DFT results

formula & space group & method & result \\
\hline
Co2AsO3Cl & Ama2 & r2SCAN+U & maximum altermagnetic spin splitting 0.16 eV; mean altermagnetic spin-splitting energy ⟨ΔE⟩ 0.032 eV; energy gain of the most stable altermagnetic configuration over the lowest non-altermagnetic one 12.4 meV per magnetic atom \\
Mn2VF6 & P42/mnm & r2SCAN+U & maximum altermagnetic spin splitting 0.04 eV; mean altermagnetic spin-splitting energy ⟨ΔE⟩ 0.009 eV; energy gain of the most stable altermagnetic configuration over the lowest non-altermagnetic one 3.6 meV per magnetic atom \\
V2AlO4 & I41md & r2SCAN+U & maximum altermagnetic spin splitting 0.33 eV; mean altermagnetic spin-splitting energy ⟨ΔE⟩ 0.054 eV \\
ScCrO3 & Pnma & r2SCAN+rVV10 & maximum altermagnetic spin splitting 0.16 eV; mean altermagnetic spin-splitting energy ⟨ΔE⟩ 0.018 eV; energy gain of the most stable altermagnetic configuration over the lowest non-altermagnetic one 1.1 meV per magnetic atom \\
Mn3HF5 & Pmn21 & r2SCAN & maximum altermagnetic spin splitting 0.15 eV; mean altermagnetic spin-splitting energy ⟨ΔE⟩ 0.027 eV; energy gain of the most stable altermagnetic configuration over the lowest non-altermagnetic one 0.4 meV per magnetic atom \\
Fe4SrBaO8 & P-31m & r2SCAN+U & maximum altermagnetic spin splitting 0.08 eV; energy gain of the most stable altermagnetic configuration over the lowest non-altermagnetic one 0.1 meV per magnetic atom \\
CrFe2Br6 & P21/c & r2SCAN+U+rVV10 & maximum altermagnetic spin splitting 0.04 eV; mean altermagnetic spin-splitting energy ⟨ΔE⟩ 0.015 eV; energy gain of the most stable altermagnetic configuration over the lowest non-altermagnetic one 0.5 meV per magnetic atom \\
Cr2ScRb4F12 & I41md & r2SCAN+U & maximum altermagnetic spin splitting 0.23 eV; mean altermagnetic spin-splitting energy ⟨ΔE⟩ 0.088 eV; energy gain of the most stable altermagnetic configuration over the lowest non-altermagnetic one 5.7 meV per magnetic atom \\
MnNiCsF6 & Imma & r2SCAN+U & maximum altermagnetic spin splitting 0.05 eV; mean altermagnetic spin-splitting energy ⟨ΔE⟩ 0.008 eV; energy gain of the most stable altermagnetic configuration over the lowest non-altermagnetic one 0.0 meV per magnetic atom \\
beta-sodium ferrite & - & r2SCAN+U & maximum altermagnetic spin splitting 0.21 eV; mean altermagnetic spin-splitting energy ⟨ΔE⟩ 0.022 eV; energy gain of the most stable altermagnetic configuration over the lowest non-altermagnetic one 63.6 meV per magnetic atom \\
bismuth chromite & Pnma & r2SCAN+U & maximum altermagnetic spin splitting 0.23 eV; mean altermagnetic spin-splitting energy ⟨ΔE⟩ 0.038 eV; energy gain of the most stable altermagnetic configuration over the lowest non-altermagnetic one 3.4 meV per magnetic atom \\
PdZnF4 & I41md & r2SCAN & maximum altermagnetic spin splitting 0.36 eV; mean altermagnetic spin-splitting energy ⟨ΔE⟩ 0.053 eV; energy gain of the most stable altermagnetic configuration over the lowest non-altermagnetic one 6.2 meV per magnetic atom \\